formula	symmetry	functional	remark	result
Tb5Ni2In intermetallic	#140	BEEF-vdW	-	cell volume V (Z = 4) 805.1 Å³
AlAs2Ir2KPt2Zr2	#166	r²SCAN	-	conventional cell volume (hexagonal axes, Z = 3) 589.8 Å³; volume per atom 19.66 Å³
LiNdW2O8	I-4	r²SCAN	-	unit cell volume (24 atoms) 312.0 Å³
Fe2AgMg3 intermetallic	#123	HSE03	doubtful	unit cell volume (6 atoms) 103.7 Å³
AlGaSSe	#156	PBE+D3(BJ)	-	unit cell volume 183.6 Å³; number of formula units Z 2
Ti2NbWC4 (titanium niobium tungsten carbide)	#65	r²SCAN	-	unit-cell volume (16 atoms) 166.9 Å³
Cd2SeSnTe2	#164	LDA	-	volume of the conventional unit cell 155.4 Å³; number of formula units Z 1
Mg3IrIn3Ge2 (magnesium iridium indium germanide)	#189	r²SCAN	-	unit cell volume 183.8 Å³; number of atoms in the cell 9